compound	space group	system	method	theoretical smallest direct gap [eV]
KNaMg₂Ge₄O₁₀F₂	No. 12	at the lattice parameters of KNaMg₂Si₄O₁₀F₂	GGA-PBEsol	3.663
KB3S5	P1	-	LDA	2.494
SrCu2Te2	P-3m1	-	DD-r2SCANH	1.794
InAlAsSb	No. 25	-1.2% isotropic strain within the (100) plane	r2SCAN0	1.841